DFT results

At the r²SCAN level, Hf₃S₄ [Pnnm] shows a unit cell volume of 263.8 Å³ and a number of atoms in the cell of 14.